r²SCAN+rVV10 predicts that Rb2SnTe4 [P21/m] has a modulus of rigidity (G) of 7 GPa and a tensile modulus of 19 GPa.